Computed values

| Compound | Symmetry | Functional | Result |
|---|---|---|---|
| CuFeAlO4 | P4122 | r2SCAN+U | mean vibrational wavenumber of the Cu sublattice 158 cm^-1; mean vibrational wavenumber of the Fe sublattice 250 cm^-1; mean vibrational wavenumber of the Al sublattice 406 cm^-1; mean vibrational wavenumber of the O sublattice 460 cm^-1 |
| rhombohedral IrF3 | R-3c | r2SCAN | mean vibrational wavenumber of the Ir sublattice 184 cm^-1; mean vibrational wavenumber of the F sublattice 369 cm^-1 |